Computed values

revTPSS predicts that Ca1 Sr2 Zn3 (P4/mmm) has a unit cell volume of 154.8 Å³ and a number of formula units Z of 1.
PBEsol predicts that C3 Ta2 W1 (Cmcm) has a unit cell volume (24 atoms) of 256.7 Å³.
r2SCAN gives CdHg2Se2Te (Cmc21) a volume of the conventional unit cell (24 atoms) of 751.0 Å³ and a volume per atom of 31.29 Å³.
PBE predicts that Ba2TiTaO6 (P4/mmm) has a cell volume V of 136.9 Å³ and a number of formula units Z of 1.
HSE06 gives Ag2 La1 Li1 (R-3m) a volume of the conventional unit cell (hexagonal axes) of 285.2 Å³ and a number of formula units Z of 3.
PBEsol predicts that In2B3N5 (I-4m2) has a cell volume V (20 atoms) of 180.0 Å³ and a volume per atom of 9.001 Å³.
r2SCAN+U gives Co2 F8 Pb1 Zn1 (P2/m) a cell volume V (Z = 1) of 161.3 Å³ and a volume per atom of 13.44 Å³.
r2SCAN gives Al3 Cu3 S5 Se1 (P31m) a cell volume (12 atoms) of 202.8 Å³.
r2SCAN predicts that Cu2 La1 O4 (I41/a) has a conventional cell volume (28 atoms) of 336.8 Å³.
AM05 gives Cs2 Pd1 Se8 (I41/acd) a volume of the unit cell (88 atoms) of 3076 Å³.
r2SCAN+rVV10 predicts that Ac1 La1 O3 (P3m1) has a volume of the unit cell of 85.90 Å³ and a number of atoms in the cell of 5.
r2SCAN predicts that chalcopyrite copper aluminum diselenide (I-42d) has a cell volume (Z = 4) of 345.8 Å³.
r2SCAN+rVV10 predicts that CsCuHfSe3 (Cmcm) has a unit cell volume (24 atoms) of 624.7 Å³.
SevenNet-0 (machine-learned potential) gives Ag2SiSe3 (P21/c) a conventional cell volume (Z = 4) of 613.1 Å³.
PBEsol predicts that MgZnO2 (R-3m) has a cell volume (hexagonal axes, 12 atoms) of 114.5 Å³.
r2SCAN predicts that Ca1 Te3 Y2 (Immm) has a volume of the conventional unit cell (Z = 2) of 360.7 Å³ and a volume per atom of 30.06 Å³.